Computed values

formula  symmetry  theory  result
BaCr2P2  I4/mmm  r2SCAN  average atomic basin volume of barium from Bader analysis 26.0 Å3; average atomic basin volume of chromium from Bader analysis 12.5 Å3; average atomic basin volume of phosphorus from Bader analysis 25.9 Å3
Ag3OsBr2F6  No. 12  r2SCAN  average atomic basin volume of silver from Bader analysis 21.8 Å3; average atomic basin volume of osmium from Bader analysis 10.6 Å3; average atomic basin volume of bromine from Bader analysis 31.5 Å3; average atomic basin volume of fluorine from Bader analysis 14.2 Å3
Ni9GeAs2  No. 123  r2SCAN  average atomic basin volume of nickel from Bader analysis 10.4 Å3; average atomic basin volume of germanium from Bader analysis 12.4 Å3; average atomic basin volume of arsenic from Bader analysis 13.9 Å3
Pt-Cu compound Pt3Cu4  No. 146  r2SCAN  average atomic basin volume of platinum from Bader analysis 16.8 Å3; average atomic basin volume of copper from Bader analysis 10.8 Å3
Fe6Rh5Ir  Immm  r2SCAN  average atomic basin volume of iron from Bader analysis 10.1 Å3; average atomic basin volume of rhodium from Bader analysis 16.4 Å3; average atomic basin volume of iridium from Bader analysis 18.6 Å3
C4H12Cl3CuN2  No. 15  r2SCAN+rVV10  average atomic basin volume of nitrogen from Bader analysis 10.2 Å3; average atomic basin volume of hydrogen from Bader analysis 4.6 Å3; average atomic basin volume of copper from Bader analysis 16.6 Å3; average atomic basin volume of carbon from Bader analysis 7.7 Å3; average atomic basin volume of chlorine from Bader analysis 31.1 Å3
Ba2TeCl2  P-3m1  r2SCAN+rVV10  average atomic basin volume of barium from Bader analysis 28.1 Å3; average atomic basin volume of tellurium from Bader analysis 55.6 Å3; average atomic basin volume of chlorine from Bader analysis 33.4 Å3
yttrium bismuth oxide YBiO3  No. 12  r2SCAN  average atomic basin volume of yttrium from Bader analysis 13.0 Å3; average atomic basin volume of bismuth from Bader analysis 21.2 Å3; average atomic basin volume of oxygen from Bader analysis 15.6 Å3
calcium tantalum oxide Ca4Ta6O19  No. 197  r2SCAN  average atomic basin volume of calcium from Bader analysis 13.4 Å3; average atomic basin volume of tantalum from Bader analysis 8.8 Å3; average atomic basin volume of oxygen from Bader analysis 15.0 Å3
yttrium iridium fluoride YIrF7  No. 14  r2SCAN  average atomic basin volume of yttrium from Bader analysis 11.8 Å3; average atomic basin volume of iridium from Bader analysis 12.1 Å3; average atomic basin volume of fluorine from Bader analysis 14.2 Å3
AgBO2  No. 9  r2SCAN  average atomic basin volume of silver from Bader analysis 21.4 Å3; average atomic basin volume of boron from Bader analysis 1.7 Å3; average atomic basin volume of oxygen from Bader analysis 16.5 Å3
C6H8O5  No. 13  r2SCAN+rVV10  average atomic basin volume of carbon from Bader analysis 8.7 Å3; average atomic basin volume of hydrogen from Bader analysis 2.7 Å3; average atomic basin volume of oxygen from Bader analysis 15.6 Å3